Calculated properties

r²SCAN + spin-orbit coupling run on Sc₃IrC₄ [Immm, #71] (remark: The undoped crystal's own electrons and holes change the coefficient by 10 μV/K or more up to 10²¹ per cm³ at 300 K, up to 10²¹ at 600 K and up to 10²¹ at 900 K, and the second set's often at heavier doping and lower temperature too. Those values hang on the overlap, and on giving electrons and holes the same relaxation time. r2SCAN can close a real gap) finished: intrinsic Saa(300 K) = 3 uV/K, intrinsic Saa(600 K) = 5 uV/K, intrinsic Saa(900 K) = 7 uV/K, thermoelectric power of the undoped crystal parallel to the b axis at room temperature = 12 uV/K, thermoelectric power of the undoped crystal parallel to the b axis at 600 K = 23 uV/K, thermoelectric power of the undoped crystal parallel to the b axis at 900 K = 31 uV/K
r²SCAN + spin-orbit coupling run on SrCaGaGeN [P21/m] (remark: The undoped crystal's own electrons and holes change the coefficient by 10 μV/K or more up to 10¹⁸ per cm³ at 300 K, up to 10¹⁹ at 600 K and up to 10²⁰ at 900 K, and the second set's often at heavier doping and lower temperature too. Those values hang on the gap, and on giving electrons and holes the same relaxation time. r2SCAN usually makes a gap too narrow. HSE06 gives these bands a gap of 0.49 eV) finished: Seebeck coefficient at zero doping and T = 300 K = 183 uV/K, Seebeck coefficient at zero doping and T = 600 K = 120 uV/K, Seebeck coefficient at zero doping and T = 900 K = 104 uV/K
r²SCAN + spin-orbit coupling run on Sr2ZnAsN [P21/m] (remark: The undoped crystal's own electrons and holes change the coefficient by 10 μV/K or more up to 10¹⁸ per cm³ at 900 K, and the second set's often at heavier doping and lower temperature too. Those values hang on the gap, and on giving electrons and holes the same relaxation time. r2SCAN usually makes a gap too narrow) finished: thermopower S (undoped, best-conducting direction, 600 K) = 728 uV/K, thermopower S (undoped, best-conducting direction, 900 K) = 498 uV/K, intrinsic Seebeck coefficient along the second most conductive axis at 600 K = -409 uV/K, intrinsic Seebeck coefficient along the second most conductive axis at 900 K = -268 uV/K, Seebeck coefficient S of the undoped material at 600 K along the principal axis of lowest conductivity = -184 uV/K, Seebeck coefficient S of the undoped material at 900 K along the principal axis of lowest conductivity = -218 uV/K
HSE06 + spin-orbit coupling run on CaGa₂As₂ [P6₃/mmc, #194] finished: Seebeck coefficient at zero doping and T = 600 K = 76 uV/K, Seebeck coefficient at zero doping and T = 900 K = 28 uV/K
r²SCAN + spin-orbit coupling run on SrLaAgTe₂S [Cmcm, #63] finished: intrinsic Saa(900 K) = -55 uV/K, thermoelectric power of the undoped crystal parallel to the b axis at 600 K = 102 uV/K, thermoelectric power of the undoped crystal parallel to the b axis at 900 K = 101 uV/K, thermoelectric power of the undoped crystal parallel to the c axis at 600 K = -400 uV/K, thermoelectric power of the undoped crystal parallel to the c axis at 900 K = -356 uV/K
r²SCAN + spin-orbit coupling run on LiBeSb [P63mc] (remark: The undoped crystal's own electrons and holes change the coefficient by 10 μV/K or more up to 10¹⁸ per cm³ at 900 K, and the second set's often at heavier doping and lower temperature too. Those values hang on the gap, and on giving electrons and holes the same relaxation time. r2SCAN usually makes a gap too narrow. HSE06 gives these bands a gap of 1.12 eV) finished: Seebeck coefficient at zero doping and T = 600 K = -19 uV/K, Seebeck coefficient at zero doping and T = 900 K = -53 uV/K
r²SCAN + spin-orbit coupling run on Cu2ZrTeSe2 [C2/m] (remark: The undoped crystal's own electrons and holes change the coefficient by 10 μV/K or more up to 10¹⁸ per cm³ at 300 K, up to 10¹⁹ at 600 K and up to 10²⁰ at 900 K, and the second set's often at heavier doping and lower temperature too. Those values hang on the gap, and on giving electrons and holes the same relaxation time. r2SCAN usually makes a gap too narrow. HSE06 gives these bands a gap of 0.57 eV) finished: thermopower S (undoped, best-conducting direction, 300 K) = 210 uV/K, thermopower S (undoped, best-conducting direction, 600 K) = 121 uV/K, thermopower S (undoped, best-conducting direction, 900 K) = 81 uV/K, intrinsic Seebeck coefficient along the second most conductive axis at room temperature = 291 uV/K, intrinsic Seebeck coefficient along the second most conductive axis at 600 K = 195 uV/K, intrinsic Seebeck coefficient along the second most conductive axis at 900 K = 172 uV/K
r²SCAN + spin-orbit coupling run on ZrGeSe₃S [Cmc2₁, #36] (remark: The undoped crystal's own electrons and holes change the coefficient by 10 μV/K or more up to 10¹⁸ per cm³ at 900 K, and the second set's often at heavier doping and lower temperature too. Those values hang on the gap, and on giving electrons and holes the same relaxation time. r2SCAN usually makes a gap too narrow. HSE06 gives these bands a gap of 1.24 eV) finished: Seebeck coefficient at zero doping and T = 600 K = 53 uV/K, Seebeck coefficient at zero doping and T = 900 K = 36 uV/K